| crystal | symmetry | system | method | remark | result |
|---|---|---|---|---|---|
| FrCoTaO<sub>2</sub>F<sub>4</sub> | C2 | - | r2SCAN+U | - | quadrupole coupling size (Ta) 2435 MHz; highest NQR line (Ta) 487 MHz |
| CoPtNi5 | R3m | (11-20) surface, 6.4 Å film | PET-OMat-S (machine-learned potential) | - | surface energy 2.24 J/m² |
| Cs<sub>2</sub>OsO<sub>2</sub>F<sub>4</sub> | I4/mmm | - | r2SCAN | - | net moment 0.00 μB per atom |
| calcium titanium vanadium nitride Ca<sub>2</sub>TiVN<sub>4</sub> | P4mm | u: 6.1, j: 0.0, double counting: fixed, bands: pbesol, kelvin: 600 | PBEsol+DMFT at 600 K with U = 6.1 eV, J = 0 eV and a fixed double counting | - | magnetic ions' share of the states at the poorer edge of the gap by DMFT, taken as 0 if there is no gap or a wide band sets it 0.00 % |
| C<sub>4</sub>H<sub>6</sub>N<sub>2</sub>O<sub>6</sub> | P-1 | - | r2SCAN+rVV10 | - | electrons per atom (filled shells, N 2p) 3.9; band centre from the valence band top (filled shells, N 2p) -6.25 eV |
| cesium gallium fluoride Cs<sub>3</sub>Ga<sub>2</sub>F<sub>9</sub> | P6<sub>3</sub>/mmc | - | r2SCAN | - | electrons per atom (filled shells, F 2p) 5.7; band centre from the valence band top (filled shells, F 2p) -1.04 eV |
| C<sub>6</sub>H<sub>4</sub>BF<sub>3</sub>O<sub>2</sub> | P-1 | - | r2SCAN+rVV10 | - | bulk modulus 14 GPa |
| MoTe<sub>2</sub> monolayer/Ru (11-20) interface | - | - | r2SCAN+rVV10 with HSE06 band edges | this method failed a lab check: a barrier's change between two contacts, against spectra | electron barrier 0.719 eV; hole barrier 0.657 eV |
| defect stannite ZnGa2Se4 | I-42m | (101) surface | r2SCAN+rVV10 | - | surface energy 0.65 J/m² |
| ordered Y<sub>3</sub>PSe<sub>1.5</sub>S<sub>0.5</sub> | C2/m | - | r2SCAN | - | plasma frequency 3.71 eV; rms Fermi velocity 6.15 ×10⁵ m/s; resistivity times mean free path 23.3 ×10⁻¹⁶ Ω m²; lowest plasma frequency 3.05 eV; highest plasma frequency 4.14 eV; resistivity times mean free path along best axis 19.4 ×10⁻¹⁶ Ω m² |
| CuSiF<sub>6</sub>·4H<sub>2</sub>O(010) surface | P2<sub>1</sub>/c | H-terminated, with H and O beneath | r2SCAN+rVV10 | - | empty surface states below conduction bottom 0.40 eV; tensile surface stress averaged over directions 0.7 N/m |
| Ba3NTl | C2/m | neutral missing N atom | r2SCAN | - | change of the net moment by a vacancy 0.86 μB |